Simulation summary

According to DFT (PBEsol), CKNO [R3m] has a static dielectric constant of 4.1.

According to DFT (PBEsol), titanium orthosilicate [Cmmm] (remark: doubtful) has a static dielectric constant of 105.1. Experimentally, Ti0.5Si0.5O2 (alloy) has a static permittivity of 23 (sol-gel film calcined at 600 C, 0.5 kHz to 13 MHz, approximate).

At the r2SCAN meta-GGA level, Lu2WO3F6 [P3c1] shows a static dielectric constant of 8.0.

At the r²SCAN+rVV10 level, Be2Cl6Zn [Ibam] shows a static dielectric constant of 3.9.

At the r2SCAN meta-GGA level, KReO4 [I41/a] shows a static dielectric constant of 5.1.

At the r2SCAN meta-GGA level, CaLi2S4Sn [I-42m] shows a static dielectric constant of 12.0.

At the DFT (PBEsol) level, B1 zinc(II) oxide shows a static dielectric constant of 25.4. Measurements on ZnO (P63mc) find a static permittivity of 8.8 (298 K).

At the PBE+D3(BJ) level, ordered Mo0.25W0.75S2 [R3m] (-2.25% biaxial strain in the (0001) plane) shows a static dielectric constant of 11.9.